r²SCAN+U run on manganese(II) tungstate (MnWO4) (space group C2/c) finished: volume of the conventional unit cell = 285.6 Å³, number of atoms in the cell = 24
HSE run on strontium diphosphate (Sr2P2O7) (space group C2/m) finished: volume of the conventional unit cell = 325.7 Å³, number of formula units Z = 2
HSE06+D3(BJ) run on As3P (space group P-3m1) finished: volume of the conventional unit cell (8 atoms) = 170.7 Å³, volume per atom = 21.33 Å³
LDA run on Y4P2S3 (space group P-6m2) finished: volume of the conventional unit cell = 208.8 Å³, number of atoms in the cell = 9
r²SCAN run on Rh2CuGe (space group Fm-3m) finished: volume of the conventional unit cell (Z = 4) = 209.3 Å³, volume per atom = 13.08 Å³
r²SCAN run on RuNiGe4 (space group R-3m) finished: volume of the conventional unit cell (hexagonal axes) = 288.8 Å³, number of atoms in the cell = 18, volume per atom = 16.04 Å³
GGA-PBEsol run on MnAlSi (space group I4mm) finished: volume of the conventional unit cell (Z = 2) = 71.39 Å³, volume per atom = 11.90 Å³
GGA-PBEsol run on In2NAs (space group P-4m2) finished: volume of the conventional unit cell = 84.59 Å³, number of atoms in the cell = 4
GGA-PBEsol run on RhAg2Zn4 (space group I4/mmm) finished: volume of the conventional unit cell (14 atoms) = 219.7 Å³, volume per atom = 15.69 Å³
GGA-PBEsol run on Al3FeCo2Ni2 (space group I4mm) finished: volume of the conventional unit cell (16 atoms) = 182.8 Å³
BEEF-vdW run on LaRh2Pt3 (space group Cmmm) finished: volume of the conventional unit cell (12 atoms) = 225.4 Å³, volume per atom = 18.78 Å³
PET-OMat-S+D3(BJ) (machine-learned potential) run on ScB7N8 (space group Cmm2) finished: volume of the conventional unit cell (32 atoms) = 285.3 Å³
r²SCAN run on Sn3P4 (space group P21/c) finished: volume of the conventional unit cell (14 atoms) = 334.2 Å³, volume per atom = 23.87 Å³
LDA run on half-Heusler LuPdSb (space group F-43m) finished: volume of the conventional unit cell = 258.1 Å³, number of formula units Z = 4
r²SCAN run on Ti2WPt (space group Fm-3m) finished: volume of the conventional unit cell (16 atoms) = 246.7 Å³, volume per atom = 15.42 Å³
r²SCAN run on rhombohedral NiF3 (space group R-3c) finished: volume of the conventional unit cell (hexagonal axes, 24 atoms) = 255.5 Å³
r²SCAN run on Na2ZrMo3O12 (space group C2/c) finished: volume of the conventional unit cell (Z = 4) = 897.8 Å³, volume per atom = 12.47 Å³
r²SCAN+rVV10 run on C2H2Cs2N10 (space group P212121) finished: volume of the conventional unit cell (Z = 4) = 906.2 Å³, volume per atom = 14.16 Å³
PET-MAD-S 1.6 (machine-learned potential) run on In4HgSeTe2 (space group P2/m) finished: volume of the conventional unit cell (Z = 1) = 225.7 Å³
HSE run on CuCd2AlSe4 (space group I-4) finished: volume of the conventional unit cell = 403.5 Å³, number of formula units Z = 2
r²SCANh run on Mg4Ti5GeO16 (space group Cm) finished: volume of the conventional unit cell (Z = 2) = 556.9 Å³
PBEsol+D3(BJ) run on SrZnSi (space group P-6m2) finished: volume of the conventional unit cell = 67.21 Å³, number of atoms in the cell = 3
GGA-PBE run on Ti3Nb3Al2C4 (space group P3m1) finished: volume of the conventional unit cell = 158.0 Å³, number of formula units Z = 1
r²SCAN run on Ta8CoSi3 (space group P4/nnc) finished: volume of the conventional unit cell = 380.6 Å³, number of formula units Z = 2
r²SCAN run on BaZrN2 (space group R-3m) finished: volume of the conventional unit cell (hexagonal axes) = 191.1 Å³, number of formula units Z = 3
PET-OMAD-S (machine-learned potential) run on Ba2AuAs (space group R3m) finished: volume of the conventional unit cell (hexagonal axes, 12 atoms) = 435.8 Å³
r²SCAN run on Cs2K4Be2O5 (space group C2/m) finished: volume of the conventional unit cell = 477.6 Å³, number of formula units Z = 2, volume per atom = 18.37 Å³
r²SCAN run on Cd3InCr8S16 (space group R3m) finished: volume of the conventional unit cell (hexagonal axes, Z = 3) = 1642 Å³
GGA-PBEsol run on Pb5S2SeTe2 (space group R-3m) finished: volume of the conventional unit cell (hexagonal axes) = 873.5 Å³, number of formula units Z = 3
GGA-PBEsol run on ordered TlCl0.5I0.5 (space group R-3m) finished: volume of the conventional unit cell (hexagonal axes, 12 atoms) = 434.1 Å³
SevenNet-0 (machine-learned potential) run on MgSc2CSb (space group P4/mmm) finished: volume of the conventional unit cell = 91.04 Å³, number of formula units Z = 1
r²SCAN run on ZrZnGe (space group I4/mmm) finished: volume of the conventional unit cell (12 atoms) = 208.2 Å³